{"compound": "Gd2Hf2O5S2", "space_group": "I4/mmm", "method": "r2SCAN", "vib. entropy (50 K) [J/(mol K)]": 22, "vib. entropy (100 K) [J/(mol K)]": 79, "vib. entropy (200 K) [J/(mol K)]": 189, "vib. entropy (298 K) [J/(mol K)]": 274, "vib. entropy (600 K) [J/(mol K)]": 446, "vib. entropy (1000 K) [J/(mol K)]": 581}
{"compound": "RuCo2Al3", "space_group": "P4/mmm", "method": "PBEsol", "lowest zone-centre optic mode frequency (negative when imaginary) [1/cm]": 146.4, "orientation-averaged linear thermal expansion coefficient α_L(300 K) [10⁻⁶/K]": 8.686, "Grüneisen coefficient at a temperature of 300 K": 1.702, "constant-pressure heat capacity (Cp) at 300 K [J/(mol K)]": 133.92, "standard entropy at 298.15 K [J/(mol K)]": 135.72}
{"compound": "ScCuBeP2", "space_group": "P3m1", "method": "r2SCAN", "energy above the hull (EAH) [meV per atom]": 0.0, "cohesive energy (E_coh) [eV per atom]": 4.55, "D(E_F) [per eV per atom]": 0.05, "γ_bare [mJ/(mol K²)]": 0.60, "mass per unit volume [g/cm3]": 3.99}
{"compound": "PdAgO2", "space_group": "P2/m", "system": "(001) slab, 19.6 Å thick film", "method": "PBEsol+DMFT", "γ [mJ/(mol K²)]": 8.084}
{"compound": "Mn3Ga", "space_group": "P63/mmc", "system": "at 6 GPa", "method": "PBEsol+DMFT", "remark": "not the ground state", "γ [mJ/(mol K²)]": 70.00, "measured": "Mn3Ga (tetragonal DO22, I4/mmm) at ambient pressure: Sommerfeld coefficient 19 mJ/(mol K²) (polycrystal, fit below 5 K, low-temperature specific heat)"}
{"compound": "LaSnO", "space_group": "P4/nmm", "method": "r2SCAN, harmonic, at constant volume", "C_v (r2SCAN, harmonic, T = 298 K) [J/(mol K)]": 67.8}
{"compound": "Ge2S5", "space_group": "P-1", "method": "r2SCAN+rVV10", "heat capacity at 50 K and constant volume [J/(mol K)]": 42.0, "heat capacity at 100 K and constant volume [J/(mol K)]": 84.0, "heat capacity at 200 K and constant volume [J/(mol K)]": 133.0, "heat capacity at 298 K and constant volume [J/(mol K)]": 152.6, "heat capacity at 600 K and constant volume [J/(mol K)]": 168.7, "heat capacity at 1000 K and constant volume [J/(mol K)]": 172.2}
{"compound": "AuPb3 with Sb on 2 of 24 Pb sites", "method": "r2SCAN", "relative volume change upon formation from the pure elements [%]": -1.67, "formation enthalpy [eV/atom]": -0.0505, "energy with respect to the most stable combination of other phases [eV/atom]": 0.0119}
{"compound": "Zr2Ru5Si3", "space_group": "Cmc21", "method": "r2SCAN", "energy above the hull (EAH) [meV per atom]": 50, "cohesive energy (E_coh) [eV per atom]": 6.42, "D(E_F) [per eV per atom]": 0.62, "γ_bare [mJ/(mol K²)]": 14.7, "mass per unit volume [g/cm3]": 8.65}
{"compound": "Sc3FeC3", "space_group": "Cmcm", "method": "r2SCAN", "energy above the hull (EAH) [meV per atom]": 53, "cohesive energy (E_coh) [eV per atom]": 6.12, "D(E_F) [per eV per atom]": 0.38, "γ_bare [mJ/(mol K²)]": 6.16, "mass per unit volume [g/cm3]": 4.12}
{"compound": "W2IrRh", "space_group": "P4/mmm", "method": "r2SCAN", "lowest zone-centre optic mode frequency (negative when imaginary) [1/cm]": 113.2, "orientation-averaged linear thermal expansion coefficient α_L(300 K) [10⁻⁶/K]": 6.257, "CTE perpendicular to c at 300 K [10⁻⁶/K]": 5.164, "linear thermal expansion coefficient parallel to the c axis at 300 K [10⁻⁶/K]": 8.443, "Grüneisen coefficient at a temperature of 300 K": 2.345, "constant-pressure heat capacity (Cp) at 300 K [J/(mol K)]": 97.84}
{"compound": "infinite-layer SrCuO2", "space_group": "P4/mmm", "system": "applied [110]–[001] shear of +6.75%", "method": "PBEsol+DMFT", "γ [mJ/(mol K²)]": 2.780}
{"compound": "Fe3CuO", "space_group": "Pm-3m", "method": "PBEsol+DMFT", "γ [mJ/(mol K²)]": 213.50}
{"compound": "Pd8Pt2Te", "space_group": "C2/m", "method": "r2SCAN", "energy above the hull (EAH) [meV per atom]": 22, "cohesive energy (E_coh) [eV per atom]": 4.33, "D(E_F) [per eV per atom]": 1.05, "γ_bare [mJ/(mol K²)]": 27.3, "mass per unit volume [g/cm3]": 13.34, "ΔE_f with SOC [eV per atom]": -0.106}
{"compound": "Mg3CdSe4", "space_group": "P-43m", "method": "r2SCAN+rVV10", "vib. entropy (50 K) [J/(mol K)]": 41.6, "vib. entropy (100 K) [J/(mol K)]": 104.8, "vib. entropy (200 K) [J/(mol K)]": 207.2, "vib. entropy (298 K) [J/(mol K)]": 278.4, "vib. entropy (600 K) [J/(mol K)]": 412.8, "vib. entropy (1000 K) [J/(mol K)]": 513.6}
{"compound": "NiPdGe", "space_group": "P4/nmm", "method": "r2SCAN", "heat capacity at 50 K and constant volume [J/(mol K)]": 20.1, "heat capacity at 100 K and constant volume [J/(mol K)]": 46.2, "heat capacity at 200 K and constant volume [J/(mol K)]": 64.8, "heat capacity at 298 K and constant volume [J/(mol K)]": 69.9, "heat capacity at 600 K and constant volume [J/(mol K)]": 73.5, "heat capacity at 1000 K and constant volume [J/(mol K)]": 74.4}